DFT results

Compound	Symmetry	Theory	Result
TaMn2Ga	P4/mmm	rMS-RPBEl	unit-cell volume (4 atoms) 53.34 Å³
Al4SiCN4	No. 160	r²SCAN	unit-cell volume (hexagonal axes) 312.3 Å³; number of atoms in the cell 30